KFeMo2O8 (P-3m1) was studied in r²SCAN + spin-orbit coupling, where its magnetic anisotropy constant equals 0.029 MJ/m³ and its magnetic anisotropy energy equals 0.036 meV per magnetic atom.